Computed values

| crystal | symmetry | method | result |
|---|---|---|---|
| orthorhombic ordered MoAs₀.₅P₀.₅ | Imm2, orthorhombic | r2SCAN meta-GGA | unit cell volume (8 atoms) 122.6 Å³ |
| hexagonal NaNbS₂ | P6₃/mmc, hexagonal | PET-MAD-S 1.6 (machine-learned potential) | volume of the unit cell (8 atoms) 142.9 Å³; volume per atom 17.86 Å³ |
| orthorhombic Co₂FeO₄ | Imma, orthorhombic | r2SCAN meta-GGA | cell volume (28 atoms) 277.2 Å³; volume per atom 9.900 Å³ |
| tetragonal Tl₂CdGeS₄ | I4̄2m, tetragonal | DFT (PBEsol) | cell volume V 383.2 Å³; number of atoms in the cell 16 |
| YScSb | P4/nmm | DFT (PBE) | volume of the unit cell 154.6 Å³; number of formula units Z 2; volume per atom 25.77 Å³ |
| tetragonal SrCa₃Mg₄ | P4/mmm, tetragonal | PET-OMat-S (machine-learned potential) | unit-cell volume 260.2 Å³; number of formula units Z 1; volume per atom 32.52 Å³ |
| AlSH | P-6m2 | PET-OMat-S (machine-learned potential) | volume of the unit cell 33.42 Å³; number of formula units Z 1 |
| tetragonal RbLiO | P4/nmm, tetragonal | r2SCAN+rVV10 | unit cell volume (Z = 2) 89.28 Å³ |
| tetragonal In₄As₃Te | I4̄2m, tetragonal | r2SCAN+rVV10 | volume of the unit cell 497.9 Å³; number of formula units Z 2 |
| MgAl | Fd-3m | EAM (force field) | cell volume V (32 atoms) 616.4 Å³ |
| trigonal InGe₂SbTe₅ | P3m1, trigonal | rVV10 | unit cell volume (Z = 1) 279.2 Å³ |
| orthorhombic RaAu₂Br₆ | Immm, orthorhombic | DFT (PBEsol) | conventional cell volume (Z = 2) 555.9 Å³; volume per atom 30.88 Å³ |